DFT results

crystal	symmetry	theory	400–700 nm absorption cross section per volume of a sphere in water in the small-particle limit [μm²/μm³]	700–1350 nm absorption cross section per volume of a sphere in water in the small-particle limit [μm²/μm³]
AgGe₄Ni₃Y₂	P-4m2, no. 115	r²SCAN	19	6.7